Crystal	Symmetry	Theory	Result
rhombohedral Cd4NaP3	R-3m, No. 166	DFT (r2SCAN)	strongest infrared line 154 cm-1; strongest infrared line's intensity 1952 km/mol; total infrared intensity 4300 km/mol; highest polar longitudinal frequency 303 cm-1
orthorhombic Al3Ir2La	Cmcm, No. 63	DFT (r2SCAN)	reflectance (450 nm) 42 %; reflectance (550 nm) 49 %; reflectance (633 nm) 57 %; reflectance (650 nm) 57 %